Simulation summary

Compound	Symmetry	Method	MLIP-predicted bulk modulus (Reuss average) at 300 K [GPa]
Ti3SiO	Cmcm	a learned potential, Reuss's bound at 300 K, on a structure that the potential relaxed and DFT didn't	171.2